Simulation summary

Task: estimate the r²SCAN+rVV10 result for K3MgH5 in I4/mcm.
Answer: D$_{calc}$ 1.49 g/cm³, energy above the convex hull of competing phases 43 meV per atom and cohesive energy 2.12 eV/atom

Q: What does r2SCAN give for LaTiNbO$_6$ in R3?
A: The D$_{calc}$ is 5.25 g/cm³, the energy above the convex hull of competing phases is 114 meV per atom and the cohesive energy is 6.85 eV/atom.

Task: estimate the r2SCAN result for InSn$_2$Cl$_5$ in P2$_1$/c.
Answer: D$_{calc}$ 3.76 g/cm³, energy above the convex hull of competing phases 20 meV per atom and cohesive energy 3.03 eV/atom

Task: estimate the r2SCAN result for Cu$_2$SiO$_4$ in I4$_1$/amd.
Answer: D$_{calc}$ 4.94 g/cm³, energy above the convex hull of competing phases 76 meV per atom and cohesive energy 5.06 eV/atom